DFT results

formula & space group & system & functional & result \\
\hline
Mn2Rh9Cu & P4/mmm & - & r2SCAN & energy above the convex hull 43 meV/atom; energy of cohesion 5.06 eV/atom; density of states at the Fermi energy 1.20 per eV per atom; bare Sommerfeld coefficient 33.8 mJ/(mol K²); ρ 11.22 g cm⁻³ \\
La$_2$CuAg$_3$Al$_4$ & P-4m2, No. 115 & - & r2SCAN & energy above the convex hull 52 meV/atom; energy of cohesion 3.84 eV/atom; density of states at the Fermi energy 0.61 per eV per atom; bare Sommerfeld coefficient 14.4 mJ/(mol K²); ρ 6.18 g cm⁻³ \\
Sc5ZrRu6 & Immm & - & r2SCAN & energy above the convex hull 0.0 meV/atom; energy of cohesion 5.91 eV/atom; density of states at the Fermi energy 0.59 per eV per atom; bare Sommerfeld coefficient 16.7 mJ/(mol K²); ρ 7.77 g cm⁻³ \\
Hf$_4$AlC$_3$ & P6$_3$/mmc, No. 194 & - & r2SCAN & energy above the convex hull 0.0 meV/atom; energy of cohesion 7.43 eV/atom; density of states at the Fermi energy 0.16 per eV per atom; bare Sommerfeld coefficient 2.96 mJ/(mol K²); ρ 11.07 g cm⁻³; DFT+SOC formation energy -0.948 eV/atom \\
HfVPtS$_6$ & P3m1, No. 156 & on the lattice of HfNbPtS6 & PBEsol+DMFT & electronic specific heat coefficient C$_{el}$/T 39.996 mJ/(mol K²) \\
Ba$_2$LaRhO$_6$ & C2/m, No. 12 & - & r2SCAN & energy above the convex hull 0.0 meV/atom; energy of cohesion 5.52 eV/atom; density of states at the Fermi energy 0.39 per eV per atom; bare Sommerfeld coefficient 9.1 mJ/(mol K²); ρ 6.52 g cm⁻³ \\
La$_2$Ir$_3$ZnAl$_4$ & P-4m2, No. 115 & - & r2SCAN & energy above the convex hull 69 meV/atom; energy of cohesion 5.30 eV/atom; density of states at the Fermi energy 0.71 per eV per atom; bare Sommerfeld coefficient 16.8 mJ/(mol K²); ρ 8.93 g cm⁻³; DFT+SOC formation energy -0.791 eV/atom \\
ordered Hf$_{1.5}$Zr$_{1.5}$In & Pmmm, No. 47 & - & r2SCAN & energy above the convex hull 6 meV/atom; energy of cohesion 5.36 eV/atom; density of states at the Fermi energy 0.75 per eV per atom; bare Sommerfeld coefficient 7.04 mJ/(mol K²); ρ 9.85 g cm⁻³; DFT+SOC formation energy -0.238 eV/atom \\